Computed values

Formula  Space group  System  Theory  Remark  Result
MoCuAl4  P4/mmm  -  DFT (r2SCAN)  -  electron-phonon resistivity at 300 K 23.4 uOhm cm
Sn4AsI2Br3  C2/m  -  DFT-PBEsol  -  incompressibility 20 GPa
LaAgO3  Pbcm  -  DFT (r2SCAN)  -  electron effective mass mn* (density of states) 7.9 m₀; effective density of states for electrons at room temperature 5.6e+20 per cm³; gap to the next-higher conduction band 0.00 eV; mh* 2.3 m₀; mh* (DOS) 4.6 m₀; valence-band effective DOS at room temperature 2.4e+20 per cm³
tantalum disilicide  I4/mmm  -  DFT (r2SCAN)  -  Vzz at the Ta nucleus -3.68 ×10²¹ V/m²; asymmetry parameter of the electric field gradient at Ta 0.00; Ta quadrupolar coupling constant CQ (absolute value) 282 MHz; highest zero-field quadrupole resonance frequency of the Ta nuclei 60.5 MHz; Vzz at the Si nucleus -0.47 ×10²¹ V/m²; asymmetry parameter of the electric field gradient at Si 0.00
Mg0.375Zn0.625O/ZnO on GaN(0001)  -  -  HSE06 + spin-orbit coupling  this method failed a lab check: barrier for holes  valence band offset Ev(first layer) − Ev(second layer) -0.364 eV
AuAsOS  P2_1  N_O center, 2a site at (0.3, 0.63, 0.62)  r2SCAN with HSE06 band edges  further charges may be stable  unpaired-spin count for q = 0 1; unpaired-spin count for q = -1 0.00
La2CdB10O19  C2  -  r2SCAN shifted to the HSE06 gap  -  long-wavelength limit of the optical refractive index n∞ 1.70; clamped-ion dielectric permittivity ε(∞) 2.90; index of refraction at 589 nm 1.72; long-wavelength Δn 0.058; optical anisotropy Δn (589 nm) 0.061; νd 68
Sb2Te2S  R-3m  (0001)-oriented surface, Te termination above Sb  r2SCAN+rVV10  -  calculated surface band gap 0.28 eV
Ba2AgN  R3m  -  r2SCAN+rVV10  -  hydrostatic pressure coefficient of the energy gap 10.9 meV/GPa; calculated band gap volume deformation potential -0.37 eV; calculated derivative of the smallest direct gap with respect to ln V 1.63 eV; hydrostatic bulk modulus 34.3 GPa
Zn3BeS4  I-42m  -  DFT (r2SCAN)  -  formation energy from the elements -1.03 eV/atom
Al3BC3  P6_3cm  V_Al center, 6c site (0.35, 0, 0.89)  hybrid DFT (HSE06)  further charges may be stable  transition level ε(3+/2+) measured from the VBM 0.73 eV; transition level ε(3+/2+) measured down from the CBM 1.84 eV; transition level ε(2+/−) measured from the VBM 0.81 eV; transition level ε(2+/−) measured down from the CBM 1.76 eV; transition level ε(−/2−) measured from the VBM 0.98 eV; transition level ε(−/2−) measured down from the CBM 1.60 eV
Zr2NbB6  P6/mmm  -  DFT (r2SCAN)  -  mass per unit volume 6.34 g/cm3; signed distance to the hull of all other phases (positive above) 2 meV/atom; E_coh per atom 7.07 eV/atom; total density of states (TDOS) at EF 0.20 per eV per atom
Cd2HgZnS4  R3m  ε = +3% along [1-100], all other strain components zero  DFT (r2SCAN)  -  lowest zone-center optical phonon frequency (negative if imaginary) 26.42 cm^-1
Y3GaOS  P2_1/m  -  DFT (r2SCAN)  -  interband imaginary permittivity ε″ at 0.5 eV 16; interband imaginary permittivity ε″ at 0.75 eV 13; interband imaginary permittivity ε″ at 1 eV 15; interband imaginary permittivity ε″ at 1.25 eV 14; interband imaginary permittivity ε″ at 1.5 eV 12; interband imaginary permittivity ε″ at 2 eV 12
MnCo3Ge2  P-3m1  (10-13) surface  DFT (r2SCAN)  -  surface energy 1.62 J/m^2
YIr2Al2  I4/mmm  -  DFT (r2SCAN)  -  Bader volume averaged over Y sites 14.7 Å3; Bader volume averaged over Ir sites 31.3 Å3; Bader volume averaged over Al sites 5.9 Å3
FrK3I4  Cmmm  -  DD-RSH-CAM  -  calculated minimum direct band gap 6.311 eV
barium oxide  F-43m  -  DFT (LDA)  -  energy relative to the rock-salt phase 97.49 meV/atom
ZrTiB2  Amm2  -  DFT (r2SCAN)  the magnetic order is undecided  largest local moment 0.09 μB; μ_0M_s 0.05 T; absolute spin polarisation at the Fermi level 18 %; ferromagnetic stabilization energy relative to the lowest competing magnetic order 1 meV per magnetic atom
NaTl3Mn2Br9  P-3m1  -  r2SCAN+U+rVV10  -  Vzz at the Na nucleus -0.13 ×10²¹ V/m²; asymmetry parameter of the electric field gradient at Na 0.00; Na quadrupolar coupling constant CQ (absolute value) 0.318 MHz; highest zero-field quadrupole resonance frequency of the Na nuclei 0.159 MHz; Vzz at the Mn nucleus 0.34 ×10²¹ V/m²; asymmetry parameter of the electric field gradient at Mn 0.00
LaPt2Al2  P4/mmm  lattice fixed to that of LaPt2Zn2  DFT (r2SCAN)  -  lowest zone-center optical phonon frequency (negative if imaginary) 90.57 cm^-1; basal-plane resistivity due to electron-phonon scattering at room temperature 17.69 uOhm cm; c-axis ρe-ph at room temperature 61.59 uOhm cm; EPC constant λ 0.709; average distance an electron travels between collisions at room temperature 4.763 nm
InCrF6  R-3  -  r2SCAN+U  -  high-frequency edge of the phonon DOS 661 cm^-1; maximum longitudinal phonon frequency at the Gamma point 659 cm^-1; average phonon frequency 301 cm^-1; Debye temperature from the mean lattice vibrational frequency 577 K; width of the widest forbidden frequency range between phonon bands 55 cm^-1; zero-point vibrational energy 55.9 meV/atom
Ga7P5Sb2  R3m  -  SevenNet-0 (machine-learned potential)  -  C44 19.54 GPa; νH 0.330; Vickers hardness HV from an empirical formula 3.507 GPa; longitudinal wave velocity of the polycrystalline aggregate 4.469 km/s; speed of sound (shear waves, polycrystal) 2.250 km/s; elastic Debye temperature θD 264.4 K
AuSc3O6  P-1  -  DFT (r2SCAN)  -  formation energy from the elements -2.92 eV/atom
ZrNiGe  P-62m  -  DFT (r2SCAN)  -  net magnetization 0.00 μB per atom
TlNp2Br8  P-1  237Np Mössbauer spectrum  DFT (r2SCAN)  -  neptunium isomer shift referenced to NpAl2 17 mm/s
orthorhombic CoB(110)/orthorhombic Zn2SnO4(001) [spinel (100)] interface, fit 3  -  -  r2SCAN+rVV10  -  minimum distance across the interface d_min 1.35 Å; interface dipole potential 0.855 eV
C6H16MgO8  P2_1/c  -  hybrid DFT (HSE06)  -  calculated band-gap energy 7.25 eV
tetragonal NbP(103)/hexagonal La(0001) interface  -  -  r2SCAN+rVV10  -  separation work 2.91 J/m^2; minimum distance across the interface d_min 2.79 Å; contact potential difference Φ(film) − Φ(substrate) 1.63 eV
Er3Al5O12 garnet  -  -  HSEsol  4f levels left out  calculated band-gap energy 6.37 eV
Hf3Se2  I4/mmm  -  SCAN+rVV10  -  DOS within ~0.4 eV of EF 0.335 states/eV per atom
YRh2Zn  P4/mmm  -  DFT (r2SCAN)  -  incompressibility 142 GPa